First-principles data

At the DFT-r2SCAN level, FeMn3P2 (Pmc2_1, No. 26) shows a maximum spin moment within an atomic sphere of 3.34 Bohr magnetons and an energy of the lowest competing magnetic order relative to the lowest altermagnetic order of -32 meV per magnetic atom.
According to DFT-r2SCAN, Au3Mn2Pd2 (C2/m, No. 12) has a maximum spin moment within an atomic sphere of 4.21 Bohr magnetons.